DFT results

With r²SCAN, we obtain for monoclinic Al4 As5 Ga2 In2 N3 (space group No. 6) a unit cell volume of 298.6 Å³ and a number of atoms in the cell of 16.